monoclinic C8H16Au2N8Zn in C2/m; r2SCAN+rVV10 shifted to the HSE06 gap; computed absorption onset energy minus bandgap 0.00 eV; E_onset (direct absorption, α = 10/μm) 2.77 eV; absorption coefficient at 589 nm from direct transitions 0.00 per μm; maximum theoretical PV efficiency for a 0.5-micrometer-thick absorber (direct absorption only) 8.7 %
monoclinic Fe2O(PO4) in C2/c; r2SCAN+U shifted to the HSE06 gap; computed absorption onset energy minus bandgap 0.15 eV; E_onset (direct absorption, α = 10/μm) 0.99 eV; absorption coefficient at 589 nm from direct transitions 1.9 per μm; maximum theoretical PV efficiency for a 0.5-micrometer-thick absorber (direct absorption only) 22.7 %